Computed values

With DFT (r2SCAN), we obtain for trirutile magnesium bismuthate (Bi2MgO6) a volume at 300 K of 12.85 Å³/atom, a density at 300 K of 7.73 g/cm³, a static bulk modulus of 139 GPa, a bulk modulus at 0 K of 134 GPa, a bulk modulus at 300 K of 133 GPa and a heat capacity at constant pressure at 300 K of 176.4 J/(mol K).